Calculated properties

[r2SCAN] Sr₃MoO₆ in R3̄: magnetic moment = 0.00 μB/formula unit
[r2SCAN] Th3Co3Sb4 in I-43d: net moment = 3.0 μB/formula unit
[HSE06] Li3BS3 in Pnma: magnetic moment = 0.00 μB/formula unit
[BLYP] Zr₅Ge₃ in P6₃/mcm: total magnetic moment = 0.00 μB per formula unit
[r2SCAN] rock-salt HfN in Fm-3m: magnetic moment = 0.00 μB per formula unit
[r2SCAN0] inverse Heusler Fe₂CoGa (remark: in its own antiferromagnetic order): total spin moment = 0.00 μB/formula unit
[r2SCAN] Cu₃MgCr₈Se₁₆ in R3m: magnetic moment per formula unit = 21.60 μB
[HSE06] beta-LaSc3(BO3)4 in R32: total spin moment = 0.00 μB per formula unit
[r2SCAN] ScIn in P4/mmm: magnetic moment = 0.00 μB/formula unit
[PBEsol] B1 SrO: total magnetic moment = 0.00 μB per formula unit
[LDA] NaMg₂Bi₂ in C2/m: net moment = 0.00 μB/formula unit
[BLYP] Sc₃CoPt₂ in P4/mmm (remark: another spin order may be lower): M_tot per f.u. = 0.63 μ_B
[r2SCAN] Pr₂YPt₂ in C2/m (remark: 4f moments left out): magnetic moment = 0.41 μB per formula unit
[LDA] HfTi₂VO₈ in Cmmm (remark: another spin order may be lower): total magnetic moment per formula unit = 1.00 μB
[HSE06+D3] SiAsTe in Pnna: net magnetic moment = 0.00 μB per formula unit
[r2SCAN] Li₂Ag₅F₁₂ in Pnnn: total spin moment = 1.00 μB/formula unit
[r2SCAN+rVV10] AlSb in Pbam: magnetic moment = 0.00 μB/formula unit
[r2SCAN] Ca3Pd in Pnma: magnetic moment = 0.00 μB per formula unit
[r2SCAN] NbV₂Ga₄ in I4/mmm: net magnetic moment = 0.00 μB per formula unit
[PBEsol] Cu2MnIn in Fm-3m: magnetic moment = 3.66 μB per formula unit
[r2SCAN] BaGdCo₂O₅ in P4/mmm: M_tot per f.u. = 0.00 μ_B
[HSE06] HgCd₃Sb₄AsP₃ in P2₁: magnetic moment = 0.00 μB per formula unit
[MS-PBEl] AlCoRuNi in Pmmm (remark: another spin order may be lower): total magnetic moment = 2.94 μB/formula unit
[SCAN] CaFe2O4-type BaLa₂O₄: net moment = 0.00 μB/formula unit